Computed values

Ca4TeSeF4 (Cmmm)
functional: PET-OMAD-S (machine-learned potential)
cell volume: 359.6 Å³
number of formula units Z: 2
volume per atom: 17.98 Å³

CsCl-type YZn
functional: DFT (r2SCAN)
cell volume (Z = 1): 45.34 Å³
volume per atom: 22.67 Å³

ordered Mg0.4Cd0.6Se (R-3m)
functional: r2SCAN+SOC
cell volume (hexagonal axes): 660.6 Å³
number of atoms in the cell: 30

Cu2AlInTe4 (I-4)
functional: PET-OMat-S (machine-learned potential)
cell volume: 472.7 Å³
number of formula units Z: 2